Computed values

r2SCAN predicts that Zn3RhHf2 [P4mm, tetragonal] has a volume of the unit cell (Z = 1) of 98.36 Å³.
HSE06 predicts that MgFe2Y3 [P4/mmm, tetragonal] (remark: doubtful: it relaxed to a cell whose proportions differ from the given one's by over 8%) has a unit cell volume (Z = 1) of 147.5 Å³ and a volume per atom of 24.58 Å³.
r2SCAN+D4 predicts that GaGe2As3 [R3m, rhombohedral] has a cell volume (hexagonal axes, 18 atoms) of 411.1 Å³.
PBEsol gives Zn6N [P-31m, trigonal] a volume of the conventional unit cell (7 atoms) of 95.66 Å³.
HSE06 gives Mo2S3 [P21/m] a volume of the unit cell (10 atoms) of 162.9 Å³.
PBEsol gives CsCl-type RuTi a unit cell volume (Z = 1) of 28.20 Å³.
PBEsol predicts that rock-salt hafnium nitride [Fm-3m, cubic] has a cell volume V (8 atoms) of 91.53 Å³.
r2SCAN gives Pb2HfTiO6 [R3] a volume of the conventional unit cell (hexagonal axes, 30 atoms) of 505.5 Å³.